Computed values

[DFT (r2SCAN)] hexagonal VCoB (space group P-62m): E above hull = 66 meV per atom, atomization energy per atom = 5.74 eV atom⁻¹, electronic density of states at the Fermi level N(E_F) = 0.37 per eV per atom, Sommerfeld parameter γ from the bare DOS at E_F = 2.58 mJ/(mol K²), D_calc = 7.07 g cm⁻³
[DFT (r2SCAN)] SrPt2Zn3 (space group P6/mmm): E above hull = 0.0 meV per atom, atomization energy per atom = 3.62 eV atom⁻¹, electronic density of states at the Fermi level N(E_F) = 0.33 per eV per atom, Sommerfeld parameter γ from the bare DOS at E_F = 4.68 mJ/(mol K²), D_calc = 10.14 g cm⁻³, energy of formation including the spin-orbit interaction = -0.666 eV atom⁻¹
[PBEsol+DMFT] orthorhombic ZrPdGe (space group Pnma): Sommerfeld coefficient = 0.381 mJ/(mol K²)
[DFT (r2SCAN)] AgSc(SO4)2 (space group C2/m): vibrational contribution to the entropy at 50 K = 36 J/(mol K), vibrational contribution to the entropy at 100 K = 88 J/(mol K), vibrational contribution to the entropy at 200 K = 178 J/(mol K), vibrational contribution to the entropy at 298 K = 248 J/(mol K), vibrational contribution to the entropy at 600 K = 409 J/(mol K), vibrational contribution to the entropy at 1000 K = 547 J/(mol K)
[PET-MAD, harmonic, on a structure that the potential relaxed and DFT didn't] orthorhombic Sr₂Lu₂O₅ (space group Pbam): upper edge divided by lower edge of the lowest-frequency gap in the phonon spectrum computed with a machine-learning force field (1 without a gap) = 1.03, zero-point vibrational energy (ZPVE) from a machine-learning interatomic potential = 49.1 meV per atom, S_vib (298 K, MLIP) = 225.9 J/(mol K)
[DFT (r2SCAN)] monoclinic NiAgZn₄ (space group C2/m): E above hull = 67 meV per atom, atomization energy per atom = 2.33 eV atom⁻¹, electronic density of states at the Fermi level N(E_F) = 0.28 per eV per atom, Sommerfeld parameter γ from the bare DOS at E_F = 3.96 mJ/(mol K²), D_calc = 8.65 g cm⁻³
[r²SCAN+rVV10] monoclinic Ag₅Sc₂Cl₁₂ (space group C2/m): E above hull = 32 meV per atom, atomization energy per atom = 3.52 eV atom⁻¹, electronic density of states at the Fermi level N(E_F) = 0.09 per eV per atom, Sommerfeld parameter γ from the bare DOS at E_F = 3.8 mJ/(mol K²), D_calc = 3.94 g cm⁻³
[r²SCAN, harmonic, at constant volume] cubic Ni₃Ga (space group Pm-3m): harmonic heat capacity C_V at 298 K (r2SCAN) = 92.4 J/(mol K)
[PBEsol+DMFT] tetragonal LuScTi₄Co₆ (space group I4/mmm), at 7.5 GPa: Sommerfeld coefficient = 47.09 mJ/(mol K²)
[DFT (r2SCAN)] tetragonal ordered Mg₀.₂₅Zn₀.₇₅S (space group I-42m): constant-volume heat capacity (Cv, 50 K) = 10.8 J/(mol K), constant-volume heat capacity (Cv, 100 K) = 24.4 J/(mol K), constant-volume heat capacity (Cv, 200 K) = 39.4 J/(mol K), constant-volume heat capacity (Cv, 298 K) = 44.6 J/(mol K), constant-volume heat capacity (Cv, 600 K) = 48.4 J/(mol K), constant-volume heat capacity (Cv, 1000 K) = 49.4 J/(mol K)
[r²SCAN with the coupling to phonons] α-zirconium: γ (r2SCAN) = 2.62 mJ/(mol K²) [experiment: Sommerfeld coefficient = 2.8 mJ/(mol K²) (normal state, high-purity sample, low-temperature calorimetry)]
[r²SCAN+rVV10] orthorhombic ZnBeTe₂ (space group Pmc2₁): vibrational contribution to the entropy at 50 K = 18.8 J/(mol K), vibrational contribution to the entropy at 100 K = 50.8 J/(mol K), vibrational contribution to the entropy at 200 K = 99.6 J/(mol K), vibrational contribution to the entropy at 298 K = 134.0 J/(mol K), vibrational contribution to the entropy at 600 K = 199.6 J/(mol K), vibrational contribution to the entropy at 1000 K = 249.6 J/(mol K)
[DFT (r2SCAN)] monoclinic Cu₆Au₂Ge (space group P2/m): E above hull = 92 meV per atom, atomization energy per atom = 3.73 eV atom⁻¹, electronic density of states at the Fermi level N(E_F) = 0.29 per eV per atom, Sommerfeld parameter γ from the bare DOS at E_F = 6.21 mJ/(mol K²), D_calc = 11.45 g cm⁻³, energy of formation including the spin-orbit interaction = 0.046 eV atom⁻¹
[DFT (r2SCAN)] cubic YNi₂Sn (space group Fm-3m): E above hull = 109 meV per atom, atomization energy per atom = 4.61 eV atom⁻¹, electronic density of states at the Fermi level N(E_F) = 0.70 per eV per atom, Sommerfeld parameter γ from the bare DOS at E_F = 6.60 mJ/(mol K²), D_calc = 8.08 g cm⁻³, energy of formation including the spin-orbit interaction = -0.433 eV atom⁻¹
[DFT (r2SCAN)] orthorhombic Zr₂SeS₂ (space group Immm): E above hull = 58 meV per atom, atomization energy per atom = 5.68 eV atom⁻¹, electronic density of states at the Fermi level N(E_F) = 0.43 per eV per atom, Sommerfeld parameter γ from the bare DOS at E_F = 5.10 mJ/(mol K²), D_calc = 5.02 g cm⁻³
[DFT (r2SCAN)] monoclinic Ti₂₀Al₃Si₉ (space group Pm): E above hull = 21 meV per atom, atomization energy per atom = 5.25 eV atom⁻¹, electronic density of states at the Fermi level N(E_F) = 0.53 per eV per atom, Sommerfeld parameter γ from the bare DOS at E_F = 40.0 mJ/(mol K²), D_calc = 4.26 g cm⁻³